Computed values

Crystal; Space group; Method; Remark; M_tot per f.u. [μB]
ErAgSn2; P4/mmm; r2SCAN+rVV10; 4f moments left out; 0.00
Sc2Fe2Si2C; C2/m; r²SCAN; -; 0.00
Nb2Mn3Ir; P6_3/mmc; r²SCAN; -; 0.00
Sr(HF2)2; P4/mmm; r²SCAN; -; 0.00
NbMnIn; P6_3/mmc; DFT-LDA; another spin order may be lower; 2.06
Rb2NaCrI6; P-3m1; GGA-PBEsol; other calculations of this phase find no net moment; 3.0
Ti5O7; C2/m; r²SCAN; -; 0.00
Ce2IrGe; P2_1/m; rVV10+SOC; another spin order may be lower; 0.77
NdOAt; P4/nmm; r2SCAN+D3(BJ); another spin order may be lower; 3.0
Ba2TiSnO6; Fm-3m; HSE; -; 0.00
NaEu3O2F3; R3m; GGA-PBE; -; 21.00
Mn3Ta2O8; I4_1/a; AM05; in its own antiferromagnetic order; 0.00
Co3Mn3Sn2O16; Cm; r2SCAN+U; -; 0.00
CsTlCl2; Fm-3m; r2SCAN+rVV10; -; 0.00
Mn6ZnInC2; Fm-3m; r²SCAN; -; 0.00
aluminium metaborate; Imm2; r²SCAN; -; 0.00
Na2Mg7C18Cl16; P-3m1; r2SCAN+rVV10; -; 0.00
Cd5NiO6; C2/m; r2SCAN+rVV10; another spin order may be lower; 2.00
ErLa2O4Cl; P4/mmm; HSE; not the ground state; 3.00
HfTi2VS8; Pmmm; HSE; another spin order may be lower; 1.01
Hg3CdO4; P-43m; HSEsol; -; 0.00
Zn3BN3; P4/mmm; r²SCAN; -; 0.00
Mo2O4(P2O7); Cc; r2SCAN+U; -; 0.00
Zn2Sb(BO3)3; C2/c; r2SCAN+rVV10; -; 0.00
Bi4SeS2; R-3m; r2SCAN+rVV10; -; 0.00
CsRb2AuPb2Sn2; Pmmn; r2SCAN+rVV10; -; 0.00
CaRe4Al8; I4/mmm; r²SCAN; -; 0.00
Na3W2Mo2O13; I4/mmm; GGA-PBEsol; -; 0.00
Ni2Co8Pt; C2/m; r²SCAN; another spin order may be lower; 16.63
Ba28In11; Imm2; r²SCAN; -; 1.29
Ba2AgTaO5; I4/mmm; r²SCAN; -; 0.00
Ba2CaTeO6; Fm-3m; HSEsol; -; 0.00